ZnTi0.625Ge0.375O3 (R-3), random alloy | hybrid DFT (HSE06) | theoretical SOC-corrected band gap: 4.74 eV
I4/m CsAgO(100) on P63mc GaN(10-10), fit 2 | r2SCAN+rVV10 | ideal work of separation: 0.930 J m⁻² | shortest distance across the interface: 1.81 Å | interface dipole potential: -1.83 eV
Ba2GdPaO6 (Fm-3m, cubic) | r2SCAN shifted to the HSE06 gap | energy at which direct absorption first reaches 10 per micrometre: 6.65 eV | direct contribution to the absorption coefficient at 589 nm: 0.00 per μm | ideal PCE at 0.5 μm absorber thickness (direct transitions only): 0.0 %
YCuGa (P-6m2, hexagonal) | DFT (r2SCAN) | C_abs/V of a small sphere in water (400–700 nm): 27 μm²/μm³ | C_abs/V of a small sphere in water (700–1350 nm): 7.0 μm²/μm³